Ni$_{4}$ZrAs$_{2}$ [P4$_{2}$/mnm], (100) surface, terminated by As over Ni | r2SCAN meta-GGA | surface energy γ 1.9 J m-2